DFT results

| formula | space group | system | functional | remark | result |
|---|---|---|---|---|---|
| SrCaO2 (110) surface | P4/mmm, no. 123 | thickness t = 12.4 Å | PBEsol | - | surface electron affinity 1.0 eV |
| C2H6K3O8P (100) surface | P-1, no. 2 | terminated by half a layer of O over H, from the bulk band edges | r²SCAN+rVV10 | - | surface electron affinity 0.4 eV |
| Cu2MgGeTe4 | I-42m | (101) surface, ending in half a plane of Mg over Te, from the bulk band edges | HSE06 | - | surface electron affinity 4.6 eV |
| SnTe2 | Pa-3 | (110) surface, 5.3 Å film | HSE06 | doubtful: this k-mesh is coarse for a metal | surface electron affinity 3.7 eV |
| FeCrO3 (0001) surface | R-3, no. 148 | terminated by Fe over 3 O, from the bulk band edges | HSE06 | - | surface electron affinity 2.9 eV |
| C12H8Ca2O6 (011) surface | P2_1/c, no. 14 | terminated by O (out of HO) over H, H (out of HO) and O, from the bulk band edges | HSE06 | - | surface electron affinity 2.6 eV |
| Re2SeTe3 | P-1, no. 2 | freestanding sheet, layer count 2 | rev-vdW-DF2 | - | surface electron affinity 3.9 eV |
| CuMg2InSe4 (110) surface | Cm, no. 8 | terminated by Se over Mg, Se and In, from the bulk band edges | HSE06 | - | surface electron affinity 4.0 eV |
| Sr2MnZrS5 (130) surface | Cmc2_1, no. 36 | terminated by 2 S over S, from the bulk band edges | r²SCAN | - | surface electron affinity 4.5 eV |
| AlSiO3 (10-10) surface | P-31m, no. 162 | thickness t = 8.2 Å | vdW-DF3-opt2 | - | surface electron affinity 2.5 eV |
| Pb2SnSTe2 (11-20) surface | P3m1, no. 156 | thickness t = 11.0 Å | MS1 | - | surface electron affinity 3.9 eV |
| SrFeF5 (010) surface | P2_1/c, no. 14 | terminated by half a layer of F over F, from the bulk band edges | HSE06 | - | surface electron affinity 4.3 eV |
| Sr5In2P6 (010) surface | Pbam, no. 55 | terminated by half a layer of Sr over Sr and P, from the bulk band edges | r²SCAN+rVV10 | - | surface electron affinity 1.9 eV |
| HoFeO3 (001) surface | Pnma, no. 62 | terminated by 2 O over O, from the bulk band edges | r²SCAN+U | 4f levels left out | surface electron affinity 3.3 eV |
| WSTe | - | freestanding sheet, bilayer, 0° twist, S atop W | r²SCAN | doubtful | electron affinity 3.1 eV |
| Ge5Si11 | Cm | (001) surface, ending in Si over Si, Ge, Si, Si, Si, Si, Si and Si, from the bulk band edges | HSE06 | - | surface electron affinity 4.0 eV |
| BaYAgO3 | P21/m | (011) surface, ending in Ba over O and AgO, from the bulk band edges | HSE06 | - | surface electron affinity 0.5 eV |
| Mg2RuO4 | P4122 | (100) surface, ending in half a plane of O over 2 Mg, from the bulk band edges | HSE06 | - | surface electron affinity 3.2 eV |
| NaEuAsS4 (120) surface | Ama2, no. 40 | terminated by half a layer of S over half a layer of EuS2, half a layer of S and As, from the bulk band edges | HSE06 | - | surface electron affinity 4.5 eV |
| CoMnO3 (10-14) surface | R-3, no. 148 | terminated by O over 2 O, from the bulk band edges | HSE06 | - | surface electron affinity 4.9 eV |
| Ba3Zn6Si4TeO20 (100) surface | C2/m, no. 12 | terminated by 3 O over BaZn2Te, from the bulk band edges | HSE06 | - | surface electron affinity 2.9 eV |
| C9H7NaO7 (111) surface | P-1, no. 2 | terminated by H over H (out of HO), NaC2, O (out of HO) and O, from the bulk band edges | HSE06 | - | surface electron affinity 2.4 eV |
| K3MnCrO8 (11-20) surface | R3m, no. 160 | terminated by 2 O over K3MnCrO4, from the bulk band edges | r²SCAN | - | surface electron affinity 5.7 eV |
| Zn2HfO4 (201) surface | C2/m, no. 12 | terminated by half a layer of O over half a layer of Hf, half a layer of O and Zn, from the bulk band edges | HSE06 | - | surface electron affinity 2.2 eV |